GGA-PBEsol run on ordered Mg0.5Cd0.5SnP2 (I-4), temperature: 300 finished: lattice thermal conductivity along the most conductive direction at room temperature from the Boltzmann transport equation with PBEsol = 12.78 W/(m·K), κ_l,avg (300 K, isotopically pure, BTE, PBEsol) = 13.37 W/(m·K), 4ph share of the total scattering rate of heat-carrying phonons in a PBEsol phonon BTE calculation at room temperature = 16.4 %, PBEsol BTE phonon MFP at 50% thermal conductivity accumulation at room temperature = 288.6 nm, κ_L along a at room temperature (PBEsol, phonon BTE) = 12.78 W/(m·K), PBEsol phonon thermal conductivity in the b direction at room temperature from Boltzmann transport theory = 12.78 W/(m·K)